DFT results

RuSe4 (C2/m); r2SCAN+D3(BJ); enthalpy of formation -0.20 eV/atom
SnMoV2H (Ama2); DFT-r2SCAN; enthalpy of formation -0.13 eV/atom
MnCoTl2O6 (R3); r2SCAN+U; enthalpy of formation -1.24 eV/atom
TaRhO4 (Cmmm); DFT-r2SCAN; enthalpy of formation -2.14 eV/atom
Co2NbZr2 (Immm); DFT-PBEsol; enthalpy of formation -0.27 eV/atom
KRbLiSb (F-43m); PET-OMat-S+D3(BJ) (machine-learned potential); enthalpy of formation -0.16 eV/atom
Th3P4-type La3Te4; vdW-DF2 (remark: doubtful: it includes the strain energy of another functional's geometry); enthalpy of formation -1.46 eV/atom
Ru6GeSi2 (P-62m); DFT-HSE06; enthalpy of formation -0.32 eV/atom
Ca3N2 (C2/m); optB88-vdW (remark: doubtful: it includes the strain energy of another functional's geometry); enthalpy of formation -1.03 eV/atom; vs experiment: Ca3N2 (hexagonal): formation enthalpy = -432 kJ/mol
W8TaZr (P-1); DFT-r2SCAN; enthalpy of formation 0.02 eV/atom
RbSiH3 (P21/m); r2SCAN+SOC; enthalpy of formation -0.19 eV/atom
BiZn2CdSb (P3m1), (3,3) superlattice; DFT-r2SCAN; enthalpy of formation 0.04 eV/atom